Calculated properties

Compound; Space group; System; Functional; E_CBM − E_VBM of the bands used (HSE06+SOC) [eV]
tetragonal CuGaSnTe4; I-4, no. 82; temperature: 600, bands: hse06, carriers: electrons, doping: 19; r2SCAN's bands fitted to HSE06's (with spin-orbit coupling); 0.83
triclinic KMo2O4; P-1, no. 2; temperature: 900, bands: hse06, carriers: electrons, doping: 19; r2SCAN's bands fitted to HSE06's (with spin-orbit coupling); 1.34
monoclinic ordered MgSnAs0.5P1.5; C2, no. 5; -; r2SCAN's bands fitted to HSE06's (with spin-orbit coupling); 1.89
pyrite-type MgSe2; Pa-3, no. 205; temperature: 900, bands: hse06, carriers: holes, doping: 19; r2SCAN's bands fitted to HSE06's (with spin-orbit coupling); 2.64